crystal & space group & case & theory & remark & result \\
\hline
(10-12)-oriented CaMg$_2$Sb$_2$ surface & P-3m1 & outermost layer Sb, subsurface Mg, from the bulk band edges & r2SCAN+rVV10 & - & E$_{vac}$ − E$_{VBM}$ 4.46 eV \\
KInO$_2$ & P6$_3$/mmc & - & DFT (LDA) & - & formation energy -1.99 eV/atom \\
Ca$_2$Mo$_3$O$_8$ & P-1 & at a temperature of 300 K & r2SCAN+U & - & median mean free path Λ of thermal energy carriers 33 nm; v$_{median}$ of heat-carrying phonons 3.0 km/s; median lifetime of heat-carrying phonons 9.9 ps \\
La$_4$CoIn & C2/m & - & DFT-r2SCAN & - & interband contribution to ε$_2$ at 3 eV 12; interband contribution to ε$_2$ at 5 eV 6.7 \\
Sc$_2$NS & Fd-3m & - & DFT-r2SCAN & - & calculated density 3.94 g cm⁻³; energy relative to the most stable decomposition products 49 meV atom⁻¹; cohesive energy of the solid 6.04 eV/atom \\
InGaS$_3$ & Cmc2$_1$ & hole carriers & HSE06 + spin-orbit coupling & - & Seebeck coefficient α for a doping density of 1e+18/cm³ at 900 K 792 μV/K; Seebeck coefficient α for a doping density of 1e+19/cm³ at 900 K 594 μV/K; Seebeck coefficient α for a doping density of 1e+20/cm³ at 900 K 396 μV/K; Seebeck coefficient α for a doping density of 1e+21/cm³ at 900 K 207 μV/K \\
ordered Mg$_{0.25}$Cd$_{0.25}$Zn$_{0.5}$Se & I-42m & H interstitial defect & r2SCAN+rVV10 with HSE06 band edges & - & transition level (-1/+1) above E$_v$ 1.62 eV; transition level (-1/+1) below E$_c$ 0.81 eV \\
MgAl$_2$O$_4$ spinel & Fd-3m & antisite Mg on the Al sublattice & DD-RSH-CAM & further charges may be stable & emission bandwidth at 300 K for electron capture by a center of charge 0 0.88 eV \\
MnGa$_3$ & Pnma & - & DFT-r2SCAN & - & principal component of the electric field gradient at the manganese site 3.00 ×10²¹ V/m²; asymmetry parameter of the electric field gradient at Mn 0.12; Mn quadrupolar coupling magnitude 23.9 MHz; max. NQR freq. (Mn) 7.16 MHz \\
Sc$_3$SiTe$_2$ & C2/m & - & DFT-r2SCAN & - & mean net atomic charge of Sc from Bader analysis 1.58 e; mean net atomic charge of Si from Bader analysis -2.05 e; mean net atomic charge of Te from Bader analysis -1.34 e \\
Au$_2$InGa$_2$ & P6$_3$/mmc & - & optB86b-vdW & - & average volume per atom 20.4 Å³ per atom \\
Y$_2$PtZn & Fm-3m & - & DFT-r2SCAN & - & number of electrons in occupied 4d states per Y atom 2.3; E$_F$-referenced center of mass of the occupied Y 4d partial DOS -2.39 eV; number of electrons in occupied 5d states per Pt atom 9.0; E$_F$-referenced center of mass of the occupied Pt 5d partial DOS -3.47 eV; number of electrons in occupied 3d states per Zn atom 9.9; E$_F$-referenced center of mass of the occupied Zn 3d partial DOS -7.49 eV \\